Task: estimate the HSE06+D3(BJ) result for Pd1 Pt2 Se2 Te4 [Cm].
Answer: unit-cell volume 389.0 Å³, number of formula units Z 2 and volume per atom 21.61 Å³

Q: What does GGA-PBE give for orthorhombic LaScO3 [Pnma]?
A: The unit-cell volume is 271.5 Å³ and the number of atoms in the cell is 20.

Q: What does r2SCAN+rVV10 give for Ba2HfNbTe6 [P21/m]?
A: The unit-cell volume is 650.4 Å³, the number of atoms in the cell is 20 and the volume per atom is 32.52 Å³.

Q: What does GGA-PBEsol give for C6 Ga3 Hf10 In1 Sb1 [P3m1]?
A: The unit-cell volume is 334.5 Å³ and the number of formula units Z is 1.

Task: estimate the r²SCAN result for Hf1 O2 [Pbca].
Answer: unit-cell volume (Z = 8) 313.2 Å³

Task: estimate the r²SCAN result for As2 Si2 Zr5 [Cmce].
Answer: unit-cell volume 687.2 Å³ and number of formula units Z 4

Task: estimate the HISS result for As5 Nb2 P3 Ta2 [P1].
Answer: unit-cell volume 202.9 Å³ and number of formula units Z 1

Q: What does r²SCAN give for Cd2SeTe [R3m]?
A: The unit-cell volume (hexagonal axes) is 384.0 Å³ and the number of formula units Z is 3.